Computed values

BiAl(BO3)2 (C2) by r2SCAN -> mean voltage with Li down to 1.5 V 2.51 V, capacity for Li down to 1.5 V 227 mAh/g, change of volume with Li down to 1.5 V -7 %, share of the capacity that fully reducing Bi could supply 100 %